With r²SCAN+U, we obtain for NaTi2VO6 (C2/m) a unit cell volume of 458.0 Å³ and a number of formula units Z of 4.

With r2SCAN meta-GGA, we obtain for Mo1 O8 Ta2 (Cmm2) a conventional cell volume (22 atoms) of 305.0 Å³.

Calculations on Ge1 O8 Si3 (P3221) with HSE06 hybrid DFT yield a conventional cell volume (36 atoms) of 477.0 Å³ and a volume per atom of 13.25 Å³.

With SG4, we obtain for Ca6 O2 Si1 Sn1 (P4/mmm) a cell volume V of 211.6 Å³ and a number of formula units Z of 1.

Calculations on Li2 Pt1 Sn1 (F-43m) with optB88-vdW yield a unit-cell volume (Z = 4) of 261.9 Å³ and a volume per atom of 16.37 Å³.

With DFT-LDA, we obtain for Ca2Au2AsP (Cm) a cell volume (12 atoms) of 249.9 Å³.

Calculations on HCoSe2 (Cmcm) with GGA-PBEsol yield a volume of the conventional unit cell (Z = 4) of 257.3 Å³ and a volume per atom of 16.08 Å³.

With r2SCAN meta-GGA, we obtain for Be2SnGeP4 (I-4) a unit cell volume (16 atoms) of 299.2 Å³.

With HSE06 hybrid DFT, we obtain for Cu2 Li1 S3 Se1 Ta1 (Cm) a volume of the unit cell (Z = 2) of 385.2 Å³.

With PET-OMat-S (machine-learned potential), we obtain for Mo1 O6 W1 (P6/mmm) a unit-cell volume of 370.0 Å³ and a number of atoms in the cell of 24.

With r2SCAN meta-GGA, we obtain for LaB3O6 (Pca21) a conventional cell volume (Z = 4) of 357.6 Å³ and a volume per atom of 8.940 Å³.

Calculations on Ga5InAs6 (Pmm2) with GGA-PBEsol yield a unit cell volume of 282.8 Å³ and a number of atoms in the cell of 12.